Calculated properties

Compound, Functional, Minimum distance across the interface d_min [Å], Dipole-induced potential shift at the interface [eV]
film of Pm-3m SmRh(110) on Fm-3m RbH(110), r²SCAN+rVV10, 1.72, 2.83